Computed values

orthorhombic dicalcium silicate (010)/tetragonal tristrontium silicate (110) heterointerface by r2SCAN+rVV10 with HSE06 band edges => valence offset (film less substrate) -1.17 eV, conduction offset (film less substrate) -0.85 eV
hexagonal boron nitride (0001)/rhombohedral RbLaSe2(0001) heterointerface by r2SCAN+rVV10 with HSE06 band edges => valence offset (film less substrate) -3.75 eV, conduction offset (film less substrate) -1.11 eV
orthorhombic magnesium heptaboride (001)/orthorhombic zinc orthostannate (101) [spinel (111)] heterointerface by r2SCAN+rVV10 with HSE06 band edges => valence offset (film less substrate) 1.80 eV, conduction offset (film less substrate) 1.13 eV
tetragonal Cu2HgSiTe4(001)/hexagonal manganese telluride (10-10) heterointerface by r2SCAN+rVV10 with HSE06 band edges => valence offset (film less substrate) 0.51 eV, conduction offset (film less substrate) 0.14 eV
R-3c Ga2O3(01-12) on Fdd2 PtF4(100) by r2SCAN+rVV10 with HSE06 band edges => valence offset (film less substrate) -0.36 eV, conduction offset (film less substrate) 0.98 eV
NaCl-type terbium nitride (100)/orthorhombic germanium monosulfide (100) heterointerface, coincidence cell 2 by r2SCAN+rVV10 with HSE06 band edges (remark: 4f levels left out) => valence offset (film less substrate) -0.314 eV, conduction offset (film less substrate) -1.27 eV
cubic cesium tellurium chloride (100)/monoclinic tantalum oxynitride (100) heterointerface by r2SCAN+rVV10 with HSE06 band edges => valence offset (film less substrate) -0.344 eV, conduction offset (film less substrate) -0.233 eV
R-3m YOF(0001) on Pnma GeSe(100) by r2SCAN+rVV10 with HSE06 band edges => valence offset (film less substrate) -2.43 eV, conduction offset (film less substrate) 2.89 eV
C2/c Y2SiO5(20-1) on Cmcm CaSO4(001) by r2SCAN+rVV10 with HSE06 band edges => valence offset (film less substrate) 0.85 eV, conduction offset (film less substrate) -0.80 eV
F-43m SiGe(110) on I-42d CuAlSe2(110) by r2SCAN+rVV10 with HSE06 band edges (remark: not checked against measurements) => valence offset (film less substrate) 1.20 eV
Fm-3m K2Te(111) on I-42d AgGaS2(103) by r2SCAN+rVV10 with HSE06 band edges => valence offset (film less substrate) 0.692 eV, conduction offset (film less substrate) 1.20 eV
cubic MgRh2O4(100)/tetragonal silver aluminum selenide (101) heterointerface by r2SCAN+rVV10 with HSE06 band edges => valence offset (film less substrate) -0.56 eV, conduction offset (film less substrate) 0.24 eV
cubic zinc sulfide (110)/cubic boron arsenide (110) heterointerface by r2SCAN+rVV10 with HSE06 band edges => valence offset (film less substrate) -1.63 eV, conduction offset (film less substrate) 0.02 eV
tetragonal InGaAs2(112) [zincblende (110)]/orthorhombic nickel ferrite (100) [spinel (110)] heterointerface by r2SCAN+rVV10 with HSE06 band edges => valence offset (film less substrate) 1.40 eV, conduction offset (film less substrate) -0.56 eV
tetragonal palladium(II) selenide (100)/cubic germanium(111) heterointerface by r2SCAN+rVV10 with HSE06 band edges => valence offset (film less substrate) -0.637 eV, conduction offset (film less substrate) -0.400 eV
cubic rubidium chloride (100)/chalcopyrite silver aluminum telluride (101) heterointerface by r2SCAN+rVV10 with HSE06 band edges => valence offset (film less substrate) -3.23 eV, conduction offset (film less substrate) 1.10 eV
cubic aluminum arsenide (110)/tetragonal AlGaAs2(100) [zincblende (110)] heterointerface, coincidence cell 3 by r2SCAN+rVV10 with dielectric-dependent hybrid r2SCAN band edges (remark: this method missed its lab check) => valence offset (film less substrate) -0.32 eV, conduction offset (film less substrate) 0.06 eV
antifluorite sodium oxide (111)/zircon-type hafnium silicate (100) heterointerface by r2SCAN+rVV10 with HSE06 band edges => valence offset (film less substrate) 2.44 eV, conduction offset (film less substrate) -1.26 eV
cubic cesium lead chloride (100)/cubic silicon(100) heterointerface by r2SCAN+rVV10 with HSE06 band edges => valence offset (film less substrate) -0.0509 eV, conduction offset (film less substrate) 0.386 eV
double perovskite tricalcium tungstate (10-1)/tetragonal AlGaAs2(100) [zincblende (110)] heterointerface by r2SCAN+rVV10 with HSE06 band edges => valence offset (film less substrate) -3.46 eV, conduction offset (film less substrate) -0.586 eV
hexagonal zinc oxide (11-20)/monoclinic ScAl3N4(010) [wurtzite (11-20)] heterointerface by r2SCAN+rVV10 with HSE06 band edges => valence offset (film less substrate) -0.34 eV, conduction offset (film less substrate) -2.86 eV
rhombohedral RbTbSe2(0001)/cubic strontium oxide (100) heterointerface by r2SCAN+rVV10 with HSE06 band edges (remark: 4f levels left out) => valence offset (film less substrate) 2.50 eV, conduction offset (film less substrate) 0.269 eV
trigonal lanthanum oxysulfide (01-11)/monoclinic bismuth vanadate (11-1) heterointerface by r2SCAN+rVV10 with HSE06 band edges => valence offset (film less substrate) 0.796 eV, conduction offset (film less substrate) 1.74 eV
rhombohedral potassium lanthanum sulfide (0001)/rhombohedral gallium oxide (0001) heterointerface by r2SCAN+rVV10 with HSE06 band edges => valence offset (film less substrate) 2.01 eV, conduction offset (film less substrate) 0.82 eV
cubic indium arsenide (100)/cubic cadmium selenide (100) heterointerface, coincidence cell 3 by r2SCAN+rVV10 with dielectric-dependent hybrid r2SCAN band edges => valence offset (film less substrate) 0.74 eV
P42/mnm MgF2(110) on P213 FeSi(100) by r2SCAN+rVV10 with HSE06 band edges => valence offset (film less substrate) -6.43 eV, conduction offset (film less substrate) 1.75 eV
NaCl-type potassium hydride (100)/tetragonal copper indium diselenide (110) heterointerface by r2SCAN+rVV10 with HSE06 band edges => valence offset (film less substrate) -1.56 eV, conduction offset (film less substrate) 2.20 eV
trigonal titanium disulfide (0001)/tetragonal tin(IV) fluoride (001) heterointerface by r2SCAN+rVV10 with HSE06 band edges => valence offset (film less substrate) 5.48 eV, conduction offset (film less substrate) 0.551 eV
P-43m Cu3NbSe4(100) on Cmc21 Cs2Se3(010) by r2SCAN+rVV10 with HSE06 band edges => valence offset (film less substrate) -0.54 eV, conduction offset (film less substrate) -0.03 eV
Fm-3m RbI(100) on P21 HfZrO4(001) [ferroelectric hafnia (100)] by r2SCAN+rVV10 with HSE06 band edges => valence offset (film less substrate) 1.40 eV, conduction offset (film less substrate) 0.28 eV
tetragonal nickel fluoride (110)/anti-K2NiF4-type Ca4P2O(001) heterointerface by r2SCAN+rVV10 with HSE06 band edges => valence offset (film less substrate) -3.39 eV, conduction offset (film less substrate) 0.559 eV
R-3m YOF(0001) on P-3m1 SnSe2(0001) by r2SCAN+rVV10 with HSE06 band edges => valence offset (film less substrate) -0.775 eV, conduction offset (film less substrate) 4.62 eV